crystal & space group & method & result \\
\hline
h-ScN & P63/mmc & PET-MAD-S 1.6 (machine-learned potential) & unit-cell volume (4 atoms) 53.26 Å³; volume per atom 13.32 Å³ \\
As4Ca2Cu3Ni & P-4m2 & DFT (PBEsol) & unit-cell volume 169.3 Å³; number of atoms in the cell 10 \\